DFT results

Ca₂Bi₂Se₅ (P3̄m1, No. 164) by HSE06 → electronic dielectric constant 8.92, refractive index n 2.99, birefringence Δn 0.514, below-gap reflectance 0.248, clamped-ion polarisability 43.2 Å³ per formula unit
AlBr2I (Cmcm) by PBEsol → lowest optical phonon frequency at Γ (imaginary shown as negative) -61.14 cm^-1
FeNi₃Pt (P1̄, No. 2) by r2SCAN → bulk modulus B 214 GPa
Sr₂Pd₃AgSb₄ (P4̄m2, No. 115), 121Sb Mössbauer effect by r2SCAN → average isomer shift relative to InSb 0.14 mm/s
Ta₃Al₂ (P4₁32, No. 213) by r2SCAN (remark: metallic, and in good metals electrons carry most of the heat) → K/μ 1.70, longitudinal elastic wave velocity (v_l) 5.26 km/s, v_t 3.02 km/s, mean sound speed 3.35 km/s, Debye temperature T_D 390 K, minimal lattice thermal conductivity (k_min) 0.96 W/mK
BaSrCdBiSb (Cmc21), 121Sb Mössbauer spectrum by r2SCAN+rVV10 → Sb IS vs. InSb 0.89 mm/s, Mössbauer quadrupole coupling of antimony 8.25 mm/s, principal EFG component V_zz at the Sb site -18.8 ×10²¹ V/m², η_Q(Sb) 0.62
Y3AsTe2 (P-3m1) by r2SCAN (remark: without LO-TO splitting) → top zone-centre optical mode 207 cm^-1
FeCrTe₅ (P2₁/c, No. 14) by r2SCAN+rVV10 → D_calc 6.68 g/cm3, E_coh per atom 3.20 eV/atom, electronic density of states at the Fermi level N(E_F) 0.226 per eV per atom